Calculated properties

HSE06+SOC predicts that electrons in the conduction band of Pb2PdCl6 in P21/c, #14 (remark: The electrons are so heavy that they may hop rather than move in bands, which the calculation assumes) has a S (600 K, doping 1e+18 cm⁻³) of -764 uV/K, a S (600 K, doping 1e+19 cm⁻³) of -565 uV/K, a S (600 K, doping 1e+20 cm⁻³) of -366 uV/K and a S (600 K, doping 1e+21 cm⁻³) of -162 uV/K.

r2SCAN+SOC gives electrons in the conduction band of Mg6Se5S in C2/m, #12 a S (600 K, doping 1e+18 cm⁻³) of -533 uV/K, a S (600 K, doping 1e+19 cm⁻³) of -336 uV/K, a S (600 K, doping 1e+20 cm⁻³) of -154 uV/K and a S (600 K, doping 1e+21 cm⁻³) of -43 uV/K.